DFT results

| crystal | space group | functional | r2SCAN electronic specific heat coefficient γ, including any spin-orbit correction [mJ/(mol K²)] |
|---|---|---|---|
| Pd3Se8 (palladium selenide) | #148 | r2SCAN with the coupling to phonons | 23.57 |